Simulation summary

Compound & Space group & Functional & Result \\
\hline
PrZn2 & Imma & DFT (r2SCAN) & volume of the conventional unit cell 256.4 Å³; number of atoms in the cell 12; volume per atom 21.37 Å³ \\
Cu2 O10 P2 Pu1 & C2/m, No. 12 & r2SCAN+U & volume of the conventional unit cell (30 atoms) 391.8 Å³ \\